Simulation summary

Q: What does r2SCAN with HSE06 band edges give for the Fe(Zn) defect in 4H-ZnS (#186) (position 2a, x/a = 0, y/b = 0, z/c = 0)?
A: The ZPL of the conduction-band-to-defect transition (initial charge state +1) is 2.31 eV, the relaxation energy for electron capture in charge state +1 is 0.28 eV, the average phonon energy for electron capture in charge state +1 is 33 meV, the Huang–Rhys factor (lower bound) for electron capture in the +1 charge state is 8.5, the classical energy barrier to non-radiative electron capture by the defect in charge state +1 is 3.76 eV and the emission maximum assuming radiative electron capture by a center of charge +1 is 2.04 eV.